Simulation summary

r²SCAN gives trigonal BaSi₂ (P3̄m1, #164) an e-ph resistivity at 300 K (I ∥ ab) of 27.86 μΩ cm, a c-axis ρe-ph at 300 K of 48.42 μΩ cm, a dimensionless electron–phonon coupling λel-ph of 0.343 and a mean free path of electrons at 300 K of 9.230 nm.
r²SCAN gives Ti₂HfC₂N (P3m1, #156) an e-ph resistivity at 300 K (I ∥ ab) of 11.41 μΩ cm, a c-axis ρe-ph at 300 K of 19.63 μΩ cm, a dimensionless electron–phonon coupling λel-ph of 0.304 and a mean free path of electrons at 300 K of 11.35 nm.
r²SCAN predicts that Al₂Co₂Ge (P3̄m1, #164) has an e-ph resistivity at 300 K (I ∥ ab) of 9.873 μΩ cm, a c-axis ρe-ph at 300 K of 17.01 μΩ cm, a dimensionless electron–phonon coupling λel-ph of 0.220 and a mean free path of electrons at 300 K of 9.953 nm.
r²SCAN gives PdIrTi₆ (I4/mmm, #139) an e-ph resistivity at 300 K (I ∥ ab) of 67.24 μΩ cm, a c-axis ρe-ph at 300 K of 125.7 μΩ cm, a dimensionless electron–phonon coupling λel-ph of 0.736 and a mean free path of electrons at 300 K of 1.894 nm.
GGA-PBEsol gives La₂Y₂O (P4/mmm, #123) an e-ph resistivity at 300 K (I ∥ ab) of 66.56 μΩ cm, a c-axis ρe-ph at 300 K of 104.0 μΩ cm, a dimensionless electron–phonon coupling λel-ph of 1.099 and a mean free path of electrons at 300 K of 1.724 nm.
r²SCAN predicts that Ti2NbV3N6 (R3) (remark: doubtful: differences from other cells or methods may come from unequal k-meshes, smearings or other settings) has an e-ph resistivity at 300 K (I ∥ ab) of 58.97 μΩ cm, a c-axis ρe-ph at 300 K of 63.98 μΩ cm, a dimensionless electron–phonon coupling λel-ph of 0.516 and a mean free path of electrons at 300 K of 2.500 nm.
r²SCAN predicts that Al₆TiZr (P6̄m2, #187) has an e-ph resistivity at 300 K (I ∥ ab) of 40.86 μΩ cm, a c-axis ρe-ph at 300 K of 30.32 μΩ cm, a dimensionless electron–phonon coupling λel-ph of 0.647 and a mean free path of electrons at 300 K of 4.255 nm.
r²SCAN predicts that Ag₂AuSc (P4mm, #99) has an e-ph resistivity at 300 K (I ∥ ab) of 15.80 μΩ cm, a c-axis ρe-ph at 300 K of 11.19 μΩ cm, a dimensionless electron–phonon coupling λel-ph of 0.303 and a mean free path of electrons at 300 K of 10.30 nm.